{"formula": "TiCo4Si3", "sg": "I4/mmm", "case": "at a pressure of 9 GPa", "xc": "PBEsol+DMFT", "γ [mJ/(mol K²)]": 40.320}